Crystal, Symmetry, Method, Unit cell volume (9 atoms) [Å³]
Hf6CoGa2, "P-62m, hexagonal", DFT (PBEsol), 167.3